Calculated properties

compound; space group; system; method; median optical excitation energy [eV]
InSbSSe2; P3m1; -0.5% uniaxial strain along [11-20]; r²SCAN+rVV10; 3.423